Calculated properties

| crystal | symmetry | theory | result |
|---|---|---|---|
| Cu6PbSn | Pmm2, orthorhombic | DFT-r2SCAN | unit cell volume 117.3 Å³; number of formula units Z 1; volume per atom 14.66 Å³ |
| TiNbVW | F-43m, cubic | AM05 | unit-cell volume (16 atoms) 249.5 Å³ |
| CoW2Ge3Si3 | I4mm, tetragonal | DFT-r2SCAN | volume of the unit cell (18 atoms) 246.8 Å³; volume per atom 13.71 Å³ |
| face-centered cubic silver | - | DFT-PBE | volume of the conventional unit cell (4 atoms) 71.13 Å³; volume per atom 17.78 Å³ |
| tetragonal Ba122 | I4/mmm, tetragonal | optB88-vdW | unit cell volume 204.2 Å³; number of atoms in the cell 10 |
| NdBiOS2 | P4/nmm, tetragonal | DFT-r2SCAN | conventional cell volume 225.6 Å³; number of atoms in the cell 10; volume per atom 22.56 Å³ |
| HfSn2N4 | P21/m, monoclinic | DFT-r2SCAN | conventional cell volume 230.0 Å³; number of formula units Z 2 |
| WSO6 | P4mm, tetragonal | revTPSS | conventional cell volume 99.10 Å³; number of formula units Z 1; volume per atom 12.39 Å³ |
| Li2Ge2VB3O12 | I-4 | DFT-r2SCAN | cell volume V 430.0 Å³; number of atoms in the cell 40; volume per atom 10.75 Å³ |
| HfTiSi | Fmmm, orthorhombic | r²SCAN+SOC | conventional cell volume 408.0 Å³; number of formula units Z 8; volume per atom 17.00 Å³ |
| Ti3Cu4Ge4 | Immm, orthorhombic | DFT-r2SCAN | cell volume (Z = 2) 319.2 Å³ |
| InGaAl4N5As | Cm, monoclinic | DFT-r2SCAN | volume of the unit cell (24 atoms) 310.4 Å³; volume per atom 12.93 Å³ |
| Zr3Si2O10 | C2/m, monoclinic | DFT-r2SCAN | cell volume (Z = 2) 351.2 Å³; volume per atom 11.71 Å³ |
| Tl4Ta2S11 | P-1, triclinic | rVV10 | unit cell volume 894.9 Å³; number of atoms in the cell 34 |
| CaTa2Pb2 | P4/nmm, tetragonal | DFT-PBEsol | cell volume V (Z = 2) 244.7 Å³ |
| β-germanium nitride | P63/m, hexagonal | DFT-PBEsol | conventional cell volume (14 atoms) 175.8 Å³; volume per atom 12.55 Å³ |
| Ag4Cd2SnGeS8 | Pm, monoclinic | PET-OMAD-S (machine-learned potential) | conventional cell volume (16 atoms) 368.0 Å³ |
| Ru2HfGe2 | I4/mmm | mBEEF | volume of the unit cell (10 atoms) 160.4 Å³; volume per atom 16.04 Å³ |
| CaAuIn | P-6m2 | DFT-r2SCAN | unit cell volume 72.69 Å³; number of atoms in the cell 3 |
| C15 PrPt2 | - | DFT (LDA) | unit-cell volume (Z = 8) 451.9 Å³ |
| VMn2 | Fd-3m | BLYP | volume of the conventional unit cell 293.8 Å³; number of formula units Z 8 |
| KPbBi | P63mc, hexagonal | DFT-PBEsol | unit cell volume (6 atoms) 233.0 Å³; volume per atom 38.83 Å³ |
| Na2MgPb | P63/mmc | DFT-PBEsol | cell volume V 225.2 Å³; number of formula units Z 2 |
| RbAlS2 | C2/c, monoclinic | PBEsol+D3 | volume of the conventional unit cell (16 atoms) 429.8 Å³ |